{"compound": "Au2GeSe3", "space_group": "Imm2", "method": "PBEsol", "volume of the conventional unit cell (12 atoms) [Å³]": 297.3}
{"compound": "La6Rh3Pd", "space_group": "R3", "method": "r2SCAN", "volume of the conventional unit cell (hexagonal axes) [Å³]": 2424, "number of formula units Z": 9}
{"compound": "NaYbP2S6", "space_group": "P-1", "method": "PBEsol", "volume of the conventional unit cell [Å³]": 436.4, "number of atoms in the cell": 20, "volume per atom [Å³]": 21.82}
{"compound": "TiTe2", "space_group": "P63mc", "method": "rVV10", "volume of the conventional unit cell (6 atoms) [Å³]": 170.2}
{"compound": "SrNiZn2Ga", "space_group": "Imm2", "method": "r2SCAN", "volume of the conventional unit cell (Z = 2) [Å³]": 189.5}
{"compound": "Nb2As", "space_group": "I4/mmm", "method": "PBEsol", "volume of the conventional unit cell (12 atoms) [Å³]": 201.6}
{"compound": "In3B2NAs4", "space_group": "Imm2", "method": "PBEsol", "volume of the conventional unit cell [Å³]": 384.0, "number of formula units Z": 2, "volume per atom [Å³]": 19.20}
{"compound": "ScGaN2", "space_group": "P3m1", "method": "PBEsol", "volume of the conventional unit cell [Å³]": 51.01, "number of formula units Z": 1}
{"compound": "GaAl2BN4", "space_group": "Aem2", "method": "PBE", "volume of the conventional unit cell (Z = 4) [Å³]": 306.3, "volume per atom [Å³]": 9.571}
{"compound": "CdBe4S3Te2", "space_group": "Imm2", "method": "mBEEF", "volume of the conventional unit cell (20 atoms) [Å³]": 387.9}
{"compound": "AuAl2S3I", "space_group": "Cm", "method": "r2SCAN", "volume of the conventional unit cell (14 atoms) [Å³]": 338.7}
{"compound": "Si3C5", "space_group": "P-43m", "method": "GFN1-xTB (tight binding)", "volume of the conventional unit cell (8 atoms) [Å³]": 77.22}
{"compound": "Ni5SnSb", "space_group": "P4/mmm", "method": "r2SCAN", "volume of the conventional unit cell (7 atoms) [Å³]": 97.21}
{"compound": "In3GaP4", "space_group": "P-43m", "method": "MACE-MPA-0 (machine-learned potential)", "volume of the conventional unit cell [Å³]": 201.6, "number of formula units Z": 1}
{"compound": "ReAu3AlSi", "space_group": "P21/m", "method": "r2SCAN", "volume of the conventional unit cell (36 atoms) [Å³]": 567.0, "volume per atom [Å³]": 15.75}
{"compound": "BaIr2Ga5", "space_group": "Immm", "method": "MACE-MPA-0 (machine-learned potential)", "volume of the conventional unit cell (16 atoms) [Å³]": 335.5}
{"compound": "RbScInTe3", "space_group": "P21/m", "method": "r2SCAN+rVV10", "volume of the conventional unit cell (Z = 2) [Å³]": 416.9, "volume per atom [Å³]": 34.74}
{"compound": "Ti4ZnBi2", "space_group": "I4/mcm", "method": "r2SCAN", "volume of the conventional unit cell (Z = 4) [Å³]": 567.0}
{"compound": "Na2Fe5O8", "space_group": "P1", "method": "r2SCAN", "volume of the conventional unit cell (Z = 1) [Å³]": 201.6}
{"compound": "rhombohedral LaFeO3", "method": "HSE06", "volume of the conventional unit cell (hexagonal axes, 30 atoms) [Å³]": 361.8}
{"compound": "Nb2W3Mo3", "space_group": "Immm", "method": "r2SCAN", "volume of the conventional unit cell [Å³]": 260.3, "number of formula units Z": 2}
{"compound": "CsRbB2C14", "space_group": "Imm2", "method": "PET-OMat-S (machine-learned potential)", "volume of the conventional unit cell (36 atoms) [Å³]": 524.9, "volume per atom [Å³]": 14.58}
{"compound": "W2SiO6", "space_group": "P-3m1", "method": "r2SCAN", "volume of the conventional unit cell (Z = 4) [Å³]": 469.1, "volume per atom [Å³]": 13.03}
{"compound": "In4Al3NP6", "space_group": "R3m", "method": "r2SCAN", "volume of the conventional unit cell (hexagonal axes, 42 atoms) [Å³]": 922.5}